First-principles data

formula; space group; functional; result
Ba3GeO; Pnma; r²SCANh; magnetic moment per formula unit 0.00 μB
Bi6AtO12; R-3; r²SCAN+rVV10; net moment per formula unit 1.00 μB
ZnBaO2; I-42d; HSEsol; net magnetic moment 0.00 μB/formula unit
Mo2SiSe2S4; P21/c; r²SCAN; net magnetic moment 0.00 μB per formula unit